{"compound": "F2SSi", "space_group": "Pnna", "method": "r2SCAN+rVV10", "electron density of states mass [m_e]": 3.6, "effective density of conduction states at 300 K [per cm³]": 1.7e+20, "distance to the next conduction band [eV]": 0.00, "hole mass [m_e]": 2.1, "hole density of states mass [m_e]": 2.6, "effective density of valence states at 300 K [per cm³]": 1.1e+20}
{"compound": "BaEuF5", "space_group": "C2/c", "method": "DFT (r2SCAN)", "electron density of states mass [m_e]": 31, "effective density of conduction states at 300 K [per cm³]": 4.4e+21, "distance to the next conduction band of its spin [eV]": 3.74, "hole density of states mass [m_e]": 41, "effective density of valence states at 300 K [per cm³]": 6.7e+21, "distance to the next valence band of its spin [eV]": 0.02}
{"compound": "AgSScSe", "space_group": "Cm", "method": "DFT (r2SCAN)", "electron density of states mass [m_e]": 0.72, "effective density of conduction states at 300 K [per cm³]": 1.5e+19, "distance to the next conduction band [eV]": 1.47, "hole mass [m_e]": 0.37, "hole density of states mass [m_e]": 0.46, "effective density of valence states at 300 K [per cm³]": 7.9e+18}
{"compound": "Ba5N6Zr2", "space_group": "P-1", "method": "DFT (r2SCAN)", "electron density of states mass [m_e]": 0.59, "effective density of conduction states at 300 K [per cm³]": 1.1e+19, "distance to the next conduction band [eV]": 0.57, "hole mass [m_e]": 5.6, "hole density of states mass [m_e]": 8.8, "effective density of valence states at 300 K [per cm³]": 6.5e+20}